formula; space group; theory; remark; total magnetic moment [μB per formula unit]
HfCrN₂; P4/mmm, tetragonal; PBE; another spin order may be lower; 2.91
Mg₂Ru₅GeB₂; P4/mbm, tetragonal; r2SCAN; -; 0.00
MnFeCoGe₂; Pmma, orthorhombic; r2SCAN; -; 6.98
NaCrGeSe₃; P2₁/m, monoclinic; r2SCAN+rVV10; -; 3.0
HfNb₃Co₈; R3m, rhombohedral; r2SCAN; -; 11.67
RhBr3; C2/m; r2SCAN+rVV10; -; 0.00
Bi₂GeSe₄; R3̄m, rhombohedral; r2SCAN+rVV10; -; 0.00
Sc₃CrO₆; R3̄, rhombohedral; LAK; -; 3.0
Mg₃Zn₂F₁₀; C2/m, monoclinic; r2SCAN; -; 0.00
Mg3Mn3Se2Te4; P3m1; HSE12s; another spin order may be lower; 15.0
LiNiUS₃; P2₁/m, monoclinic; r2SCAN; -; 1.00
Ba₂MgTe₃; Pnma, orthorhombic; r2SCAN+rVV10; -; 0.00